DFT results

YZnAsS (R-3m) | HSE06+D3(BJ) | elastic stiffness coefficient c13: 54.57 GPa | elastic stiffness coefficient c33: 111.2 GPa | elastic stiffness coefficient c44: 38.86 GPa | ν_VRH: 0.317
Cd5ZnS4Se2 (P3m1) | GGA-PBEsol | elastic stiffness coefficient c13: 43.55 GPa | elastic stiffness coefficient c33: 101.2 GPa | elastic stiffness coefficient c44: 14.69 GPa | ν_VRH: 0.367 | vL (polycrystal): 4.013 km s⁻¹ | isotropic aggregate VS: 1.841 km s⁻¹
Ba2BiI (R-3m) | GGA-PBEsol | elastic stiffness coefficient c13: 15.66 GPa | elastic stiffness coefficient c33: 25.34 GPa | elastic stiffness coefficient c44: 15.97 GPa | ν_VRH: 0.263 | vL (polycrystal): 2.575 km s⁻¹ | isotropic aggregate VS: 1.461 km s⁻¹
Zn2ScSn (P4/mmm) | SOGGA | elastic stiffness coefficient c13: 48.86 GPa | elastic stiffness coefficient c33: 146.8 GPa | elastic stiffness coefficient c44: 61.74 GPa | ν_VRH: 0.226 | vL (polycrystal): 4.894 km s⁻¹ | isotropic aggregate VS: 2.913 km s⁻¹
digadolinium carbide (Gd2C) (R-3m) | HSE06 hybrid DFT | elastic stiffness coefficient c13: 17.18 GPa | elastic stiffness coefficient c33: 66.11 GPa | elastic stiffness coefficient c44: 13.20 GPa | max. atomic spin moment ms: 7.175 Bohr magnetons | ν_VRH: 0.270 | vL (polycrystal): 3.398 km s⁻¹
V3In (P4/mmm) | r2SCAN meta-GGA | elastic stiffness coefficient c13: 109.6 GPa | elastic stiffness coefficient c33: 215.8 GPa | elastic stiffness coefficient c44: 77.66 GPa | ν_VRH: 0.288 | vL (polycrystal): 5.862 km s⁻¹ | isotropic aggregate VS: 3.197 km s⁻¹
HfTi2Pt4Bi4 (I-42m) | GGA-PBEsol | elastic stiffness coefficient c13: 96.22 GPa | elastic stiffness coefficient c33: 146.2 GPa | elastic stiffness coefficient c44: 41.99 GPa | ν_VRH: 0.352 | vL (polycrystal): 3.671 km s⁻¹ | isotropic aggregate VS: 1.753 km s⁻¹
MoAg2 (R-3m) | GGA-PBEsol | elastic stiffness coefficient c13: 90.07 GPa | elastic stiffness coefficient c33: 256.0 GPa | elastic stiffness coefficient c44: 41.05 GPa | ħω_p (directional average): 7.290 eV | Drude ħω_p (ab-plane component): 7.609 eV | ωp ∥ c: 6.605 eV